DFT results

According to PET-OMat-S (machine-learned potential), orthorhombic MnRuPtNi$_5$ in #71 has a unit-cell volume (32 atoms) of 389.7 Å³ and a volume per atom of 12.18 Å³.